DFT results

LaScO3 (R3c); SOGGA; cell volume (hexagonal axes) 393.0 Å³; number of atoms in the cell 30; volume per atom 13.10 Å³
SrLiSeF (P4/nmm); r²SCAN; cell volume (8 atoms) 152.4 Å³
Ta₂Zr₃Si₃ (P6₃/mcm); r²SCAN; cell volume (Z = 2) 285.1 Å³
Ta₃HfSi₄ (Pmm2); GGA-PBE; cell volume 132.0 Å³; number of atoms in the cell 8
ordered Mg₀.₇₅Zn₀.₂₅S (R3̄m); rev-vdW-DF2; cell volume (hexagonal axes, 24 atoms) 425.5 Å³
Ti2ZnSn (I4/mmm); GGA-PBEsol; cell volume (Z = 2) 132.8 Å³; volume per atom 16.59 Å³
WMo₃Nb₁₂ (I4/mmm); r²SCAN; cell volume 553.2 Å³; number of formula units Z 2; volume per atom 17.29 Å³
Ga6In2N (Fm-3m); GGA-PBEsol; cell volume (36 atoms) 669.2 Å³
GaPd₃Ho₃Ge₂ (P6̄2m); GGA-PBE; cell volume 173.7 Å³; number of formula units Z 1; volume per atom 19.30 Å³
Y₄CS₃ (I4/mmm); PET-OMAD-S (machine-learned potential); cell volume 310.8 Å³; number of formula units Z 2; volume per atom 19.42 Å³
Rh₆Os₃Nb₂Ta (C2/m); optPBE-vdW; cell volume 359.8 Å³; number of atoms in the cell 24
CdZn₂Mg₂O₅ (Imm2); r²SCAN; cell volume (20 atoms) 252.2 Å³